First-principles data

crystal, space group, case, method, result
RhSO₄F, P1̄, at 600 K, DFT (r2SCAN), 50% thermal conductivity accumulation frequency 58 cm-1; 90% thermal conductivity accumulation frequency 237 cm-1
BiCrSbO6, P42nm, at 300 K, r2SCAN+U, 50% thermal conductivity accumulation frequency 58 cm-1; 90% thermal conductivity accumulation frequency 170 cm-1
Hf7TiO16, P1, at 300 K, DFT (r2SCAN), 50% thermal conductivity accumulation frequency 59 cm-1; 90% thermal conductivity accumulation frequency 173 cm-1
V₂ZrCaO₈, I4̄m2, at 600 K, DFT (r2SCAN), 50% thermal conductivity accumulation frequency 88 cm-1; 90% thermal conductivity accumulation frequency 308 cm-1
Rb2MnO3, Cmcm, at 300 K, r2SCAN+U, 50% thermal conductivity accumulation frequency 204 cm-1; 90% thermal conductivity accumulation frequency 505 cm-1
KSi, I41/acd, at 300 K, DFT (r2SCAN), 50% thermal conductivity accumulation frequency 36 cm-1; 90% thermal conductivity accumulation frequency 98 cm-1
Ta₂NiTe₂O₁₀, P1̄, at 600 K, r2SCAN+U, 50% thermal conductivity accumulation frequency 55 cm-1; 90% thermal conductivity accumulation frequency 336 cm-1
CaFeSnP₃O₁₂, R3c, at 300 K, r2SCAN+U, 50% thermal conductivity accumulation frequency 59 cm-1